Simulation summary

- TaAsO (P21/c): GGA-PBEsol lowest Γ-point phonon frequency excluding acoustic modes (imaginary reported as negative) 76.31 cm⁻¹
- YCuIn₃ (I4mm): GGA-PBEsol lowest Γ-point phonon frequency excluding acoustic modes (imaginary reported as negative) 47.90 cm⁻¹, phonon resistivity ρph perpendicular to c at T = 300 K 16.77 μΩ cm, c-axis resistivity due to electron-phonon scattering at 300 K 39.13 μΩ cm, electron-phonon coupling strength λ 0.263, electronic mean free path at T = 300 K 13.08 nm
- Fe₂NiPd (Cmmm), fixed Fe₂PtPd cell: HSE lowest Γ-point phonon frequency excluding acoustic modes (imaginary reported as negative) 84.36 cm⁻¹
- Ba₃SrNb₂O₉ (P3̄m1), +1% strain applied along the [112̄0] axis: r²SCAN lowest Γ-point phonon frequency excluding acoustic modes (imaginary reported as negative) -91.28 cm⁻¹, mean clamped-ion dielectric constant 4.232, long-wavelength index of refraction (isotropic average) 2.057
- In₃PTe₂ (I4/mmm): MACE-MPA-0 (machine-learned potential) (remark: doubtful: it relaxed to a cell whose proportions differ from the given one's by over 8%) lowest Γ-point phonon frequency excluding acoustic modes (imaginary reported as negative) 30.33 cm⁻¹
- LaYAl₂ (P4/mmm): GGA-PBEsol lowest Γ-point phonon frequency excluding acoustic modes (imaginary reported as negative) 97.25 cm⁻¹
- Al₇In (Fm3̄m): PET-OMAD-S (machine-learned potential) lowest Γ-point phonon frequency excluding acoustic modes (imaginary reported as negative) 81.33 cm⁻¹
- CsAuC₂ (P4/mmm): rev-vdW-DF2 lowest Γ-point phonon frequency excluding acoustic modes (imaginary reported as negative) 20.24 cm⁻¹
- PtGe₂ (Pnnm), +2.4% strain applied along the [001] axis: GGA-PBEsol lowest Γ-point phonon frequency excluding acoustic modes (imaginary reported as negative) 73.54 cm⁻¹
- KSrRhF6 (P312), +1% biaxial strain in the (11-20) plane: GGA-PBEsol lowest Γ-point phonon frequency excluding acoustic modes (imaginary reported as negative) -40.73 cm⁻¹, mean clamped-ion dielectric constant 2.409, long-wavelength index of refraction (isotropic average) 1.552
- Bi₂AlS₄Cl (C2/m): GGA-PBEsol lowest Γ-point phonon frequency excluding acoustic modes (imaginary reported as negative) 45.77 cm⁻¹
- ZrRu₆P₄ (P6̄m2): GGA-PBEsol lowest Γ-point phonon frequency excluding acoustic modes (imaginary reported as negative) 50.89 cm⁻¹, phonon resistivity ρph perpendicular to c at T = 300 K 92.56 μΩ cm, c-axis resistivity due to electron-phonon scattering at 300 K 28.72 μΩ cm, electron-phonon coupling strength λ 0.458, electronic mean free path at T = 300 K 4.862 nm